{"formula": "monoclinic Cd₃Te₂Se", "sg": "Cc", "xc": "HSE06 + spin-orbit coupling", "electrical conductivity per relaxation time σ/τ of the undoped material at 900 K [×10¹⁸ per Ω m s]": 0.0021}
{"formula": "orthorhombic Ag₃PTe₄", "sg": "Pmn2₁", "xc": "r²SCAN + spin-orbit coupling", "remark": "The undoped crystal's own electrons and holes change the coefficient by 10 μV/K or more up to 10¹⁸ per cm³ at 300 K, up to 10¹⁹ at 600 K and up to 10²⁰ at 900 K, and the second set's often at heavier doping and lower temperature too. Those values hang on the gap, and on giving electrons and holes the same relaxation time. r2SCAN usually makes a gap too narrow. HSE06 gives these bands a gap of 0.52 eV", "electrical conductivity per relaxation time σ/τ of the undoped material at 600 K [×10¹⁸ per Ω m s]": 0.73, "electrical conductivity per relaxation time σ/τ of the undoped material at 900 K [×10¹⁸ per Ω m s]": 2.2}